Calculated properties

MgCl$_{2}$ (0001)/BeS (110) heterostructure / r2SCAN+rVV10 with HSE06 band edges / valence band offset (film relative to the substrate): -1.77 eV / conduction band offset (film relative to the substrate): 1.15 eV
La$_{2}$SiO$_{5}$ (100)/YF$_{3}$ (101) heterostructure / r2SCAN+rVV10 with HSE06 band edges / valence band offset (film relative to the substrate): 3.42 eV / conduction band offset (film relative to the substrate): -0.65 eV
Ba$_{4}$Ta$_{2}$O$_{9}$ (0001)/Bi$_{2}$Te$_{3}$ (0001) heterostructure / r2SCAN+rVV10 with HSE06 band edges / valence band offset (film relative to the substrate): 0.272 eV / conduction band offset (film relative to the substrate): 5.61 eV
P212121 BaGeO3(001) on P42/mnm MgF2(110), fit 2 / r2SCAN+rVV10 with HSE06 band edges / valence band offset (film relative to the substrate): 3.03 eV / conduction band offset (film relative to the substrate): -1.10 eV
hexagonal ZnS (10$\bar{1}$0) [4H polytype]/SrNb$_{2}$O$_{6}$ (011) heterostructure / r2SCAN+rVV10 with HSE06 band edges / valence band offset (film relative to the substrate): 1.20 eV / conduction band offset (film relative to the substrate): 0.13 eV
SrTiO$_{3}$ (110)/Bi$_{2}$O$_{2}$Se (103) heterostructure / r2SCAN+rVV10 with HSE06 band edges / valence band offset (film relative to the substrate): -1.68 eV
Fm-3m K2Se(110) on Fm-3m BaO(100), fit 2 / r2SCAN+rVV10 with HSE06 band edges / valence band offset (film relative to the substrate): 0.0844 eV / conduction band offset (film relative to the substrate): -0.182 eV
HgF$_{2}$ (100)/CaCN$_{2}$ (01$\bar{1}$2) heterostructure / r2SCAN+rVV10 with HSE06 band edges / valence band offset (film relative to the substrate): -1.94 eV / conduction band offset (film relative to the substrate): -4.30 eV
F-43m GaSb(110) on I-42d CdGeAs2(101) / r2SCAN+rVV10 with HSE06 band edges / valence band offset (film relative to the substrate): 0.39 eV / conduction band offset (film relative to the substrate): 0.55 eV
MgAl$_{2}$O$_{4}$ (110)/Cu$_{3}$NbSe$_{4}$ (110) heterostructure / r2SCAN+rVV10 with HSE06 band edges / valence band offset (film relative to the substrate): -2.00 eV / conduction band offset (film relative to the substrate): 3.12 eV
SrWO$_{4}$ (101)/InSe (0001) (P6$_{3}$/mmc) heterostructure / r2SCAN+rVV10 with HSE06 band edges / valence band offset (film relative to the substrate): -1.18 eV / conduction band offset (film relative to the substrate): 3.65 eV
CuBr (100)/InGaP$_{2}$ (001) [zincblende (100)] heterostructure, fit 4 / r2SCAN+rVV10 (remark: not checked against measurements) / valence band offset (film relative to the substrate): 0.99 eV / conduction band offset (film relative to the substrate): 0.47 eV
P63/mmc CaIn2P2(0001) on R3m InSe(0001) / r2SCAN+rVV10 with HSE06 band edges / valence band offset (film relative to the substrate): 1.07 eV / conduction band offset (film relative to the substrate): 1.09 eV
BaSnO$_{3}$ (100)/LaSF (001) heterostructure / r2SCAN+rVV10 with HSE06 band edges / valence band offset (film relative to the substrate): -0.377 eV / conduction band offset (film relative to the substrate): -0.146 eV
KNdTe$_{2}$ (10$\bar{1}$1)/Cu$_{2}$CdGeTe$_{4}$ (110) heterostructure / r2SCAN+rVV10 with HSE06 band edges (remark: 4f levels left out) / valence band offset (film relative to the substrate): -0.16 eV / conduction band offset (film relative to the substrate): 0.91 eV
BaWO$_{4}$ (001)/LiF (100) heterostructure / r2SCAN+rVV10 with HSE06 band edges / valence band offset (film relative to the substrate): 1.39 eV / conduction band offset (film relative to the substrate): -4.24 eV
MoO$_{3}$ (100)/MgGeP$_{2}$ (110) heterostructure / r2SCAN+rVV10 with HSE06 band edges / valence band offset (film relative to the substrate): -1.93 eV / conduction band offset (film relative to the substrate): -0.81 eV
AlGaAs$_{2}$ (100) [zincblende (110)]/BaSnO$_{3}$ (110) heterostructure / r2SCAN+rVV10 with HSE06 band edges / valence band offset (film relative to the substrate): 3.04 eV / conduction band offset (film relative to the substrate): 2.21 eV
F-43m ZnS(110) on R-3m CsICl2(01-12) / r2SCAN+rVV10 with HSE06 band edges / valence band offset (film relative to the substrate): 0.73 eV / conduction band offset (film relative to the substrate): 0.93 eV
GaSb (110)/PbBr$_{2}$ (100) heterostructure / r2SCAN+rVV10 with HSE06 band edges / valence band offset (film relative to the substrate): 2.73 eV / conduction band offset (film relative to the substrate): -0.174 eV
LaGaO$_{3}$ (001)/Cu$_{2}$HgGeS$_{4}$ (110) heterostructure / r2SCAN+rVV10 with HSE06 band edges / valence band offset (film relative to the substrate): -1.47 eV / conduction band offset (film relative to the substrate): 2.95 eV
Pm-3m Rb3AuO(110) on R3c BiAlO3(11-20) / r2SCAN+rVV10 with HSE06 band edges / valence band offset (film relative to the substrate): 1.57 eV
CaZrO$_{3}$ (010)/Y$_{2}$MoO$_{6}$ (100) heterostructure / r2SCAN+rVV10 with HSE06 band edges / valence band offset (film relative to the substrate): -0.625 eV / conduction band offset (film relative to the substrate): 1.68 eV
YSF (0001)/PtS (100) heterostructure / r2SCAN+rVV10 with HSE06 band edges / valence band offset (film relative to the substrate): -0.26 eV / conduction band offset (film relative to the substrate): 1.71 eV
Ba$_{5}$Sb$_{4}$ (100)/BaHBr (001) heterostructure, fit 2 / r2SCAN+rVV10 with HSE06 band edges / valence band offset (film relative to the substrate): 2.30 eV / conduction band offset (film relative to the substrate): -1.06 eV
tetragonal GeO$_{2}$ (100)/GeS (100) heterostructure / r2SCAN+rVV10 with HSE06 band edges / valence band offset (film relative to the substrate): -3.66 eV / conduction band offset (film relative to the substrate): -1.60 eV
V$_{2}$O$_{5}$ (001)/InN (0001)A heterostructure / r2SCAN+rVV10 with HSE06 band edges / valence band offset (film relative to the substrate): -1.10 eV / conduction band offset (film relative to the substrate): 1.05 eV
Pbcn MgTe2O5(001) on Fd-3m Y2Ti2O7(110) / r2SCAN+rVV10 with HSE06 band edges / valence band offset (film relative to the substrate): 2.00 eV / conduction band offset (film relative to the substrate): 0.774 eV
InBr (110)/rhombohedral Al$_{2}$O$_{3}$ (01$\bar{1}$2) heterostructure / r2SCAN+rVV10 with HSE06 band edges / valence band offset (film relative to the substrate): 3.73 eV / conduction band offset (film relative to the substrate): -3.16 eV
NaNO$_{3}$ (0001)/SiO$_{2}$ (101) (P4$_{1}$2$_{1}$2) heterostructure / r2SCAN+rVV10 with HSE06 band edges / valence band offset (film relative to the substrate): 1.58 eV / conduction band offset (film relative to the substrate): -0.85 eV
CaO (100)/BaSnO$_{3}$ (100) heterostructure / r2SCAN+rVV10 with HSE06 band edges / valence band offset (film relative to the substrate): 0.665 eV / conduction band offset (film relative to the substrate): 3.39 eV
Cr$_{2}$O$_{3}$ (01$\bar{1}$2)/BiGaO$_{3}$ (001) heterostructure / r2SCAN+rVV10 with HSE06 band edges / valence band offset (film relative to the substrate): -1.24 eV / conduction band offset (film relative to the substrate): 0.366 eV